Computed values

HfTiF6 (R-3m) by r2SCAN+U (remark: without LO-TO splitting) -> top optical phonon 638 cm⁻¹
Sc2Zr2Ag (I4/mmm) by r2SCAN -> electrons outside the atoms per formula unit 0.02